Calculated properties

compound; space group; method; remark; result
Li₄HfPtO₆; C2, monoclinic; r²SCAN; -; "mean electronic dielectric constant ε∞ 4.316; orientationally averaged refractive index in the long-wavelength limit 2.078"
Pt₂Te₂Cl₃F; P1, triclinic; GAM; doubtful; "mean electronic dielectric constant ε∞ 9.078; orientationally averaged refractive index in the long-wavelength limit 3.013"
MgAl₂GeO₆; R3, rhombohedral; AM05; -; "mean electronic dielectric constant ε∞ 3.426; orientationally averaged refractive index in the long-wavelength limit 1.851; ne − no -0.022"